First-principles data

We ran DFT (r2SCAN) on beta-dimolybdenum nitride and found that its cell volume V is 144.0 Å³ and its number of formula units Z is 4.
When Lu2YFr3S6 (C2/m, no. 12) is calculated with DFT (r2SCAN), the unit cell volume (Z = 2) is 697.6 Å³.
When NiMo (P-6m2) is calculated with r²SCAN+rVV10, the conventional cell volume (Z = 1) is 26.24 Å³ and the volume per atom is 13.12 Å³.
We ran DFT (r2SCAN) on Rh6PaSbAs3 (P-6m2, no. 187) and found that its cell volume (11 atoms) is 180.9 Å³.